{"compound": "melilite-type Ba2ZnGe2O7", "system": "oxygen vacancy, at (0.36, 0.86, 0.73), Wyckoff 4e, for the growth condition that minimizes the defect's E_f", "method": "r2SCAN with HSE06 band edges", "remark": "further charges may be stable", "midgap formation energy [eV]": 0.47}
{"compound": "alpha-germanium telluride", "system": "magnesium at an interstitial site, at the chemical potential limit most favorable to the defect", "method": "r2SCAN+rVV10 with HSE06 band edges", "remark": "further charges may be stable", "midgap formation energy [eV]": 2.48}
{"compound": "Cu2SiSe3", "space_group": "Cc", "system": "P on Si's site, in the growth that favours it most", "method": "r2SCAN with HSE06 band edges", "midgap formation energy [eV]": 1.64}
{"compound": "H-lanthanum borate", "system": "substitutional fluorine impurity at the oxygen site, Wyckoff position 4f (0.34, 0.02, 0.67), growth conditions most favorable for the defect", "method": "r2SCAN with HSE06 band edges", "midgap formation energy [eV]": 0.53}
{"compound": "AgHg2AlTe4", "space_group": "I-42m", "system": "Hg on Ag's site, in the growth that favours it most", "method": "r2SCAN+rVV10 with HSE06 band edges", "midgap formation energy [eV]": 0.00}
{"compound": "BaCa5Te6", "space_group": "#12", "system": "substitutional lanthanum impurity at the barium site, at the chemical potential limit most favorable to the defect", "method": "r2SCAN+rVV10 with HSE06 band edges", "remark": "further charges may be stable", "midgap formation energy [eV]": -0.94}
{"compound": "Ca2HfZrO6", "space_group": "P21/c", "system": "Hf vacancy, in the growth that favours it most", "method": "r2SCAN with HSE06 band edges", "midgap formation energy [eV]": 2.70}
{"compound": "Sb2TeSe2", "space_group": "#160", "system": "substitutional tin impurity at the antimony site, Wyck. 3a, frac. coords. 0 0 0.21, most defect-favoring growth limit", "method": "r2SCAN+rVV10 with HSE06 band edges", "midgap formation energy [eV]": -0.03}
{"compound": "Sr2Bi2O5", "space_group": "#11", "system": "substitutional chlorine impurity at the oxygen site, Wyckoff position 4f (0.19, 0.51, 0.93), growth conditions most favorable for the defect", "method": "r2SCAN with HSE06 band edges", "midgap formation energy [eV]": 1.49}
{"compound": "zinc blende magnesium sulfide", "system": "substitutional phosphorus impurity at the sulfur site, at the chemical potential limit most favorable to the defect", "method": "r2SCAN with HSE06 band edges", "midgap formation energy [eV]": 1.63}
{"compound": "gamma-yttrium disilicate", "space_group": "#14", "system": "substitutional zirconium impurity at the yttrium site, at the chemical potential limit most favorable to the defect", "method": "r2SCAN with HSE06 band edges", "midgap formation energy [eV]": -0.35}
{"compound": "ordered Mg0.2Zn0.8O", "space_group": "#156", "system": "magnesium self-interstitial, at the chemical potential limit most favorable to the defect", "method": "r2SCAN with HSE06 band edges", "remark": "further charges may be stable", "midgap formation energy [eV]": 1.14}
{"compound": "SrCaSi", "space_group": "#62", "system": "substitutional lanthanum impurity at the strontium site, at the chemical potential limit most favorable to the defect", "method": "r2SCAN with HSE06 band edges", "midgap formation energy [eV]": 0.02}
{"compound": "ordered Mg0.25Zn0.75S", "space_group": "#215", "system": "substitutional lithium impurity at the magnesium site, at the chemical potential limit most favorable to the defect", "method": "r2SCAN with HSE06 band edges", "midgap formation energy [eV]": -0.08}
{"compound": "rock salt lead selenide", "space_group": "#225", "system": "substitutional erbium impurity at the lead site, at the chemical potential limit most favorable to the defect", "method": "r2SCAN+rVV10 with HSE06 band edges", "remark": "further charges may be stable", "midgap formation energy [eV]": -0.17}
{"compound": "Ag2SnTeSe2", "space_group": "#36", "system": "antisite tellurium on the selenium sublattice, at the chemical potential limit most favorable to the defect", "method": "r2SCAN+rVV10 with HSE06 band edges", "midgap formation energy [eV]": -0.01}